GeSn6C in P3m1 by GFN1-xTB (tight binding) → conventional cell volume 212.8 Å³, number of atoms in the cell 8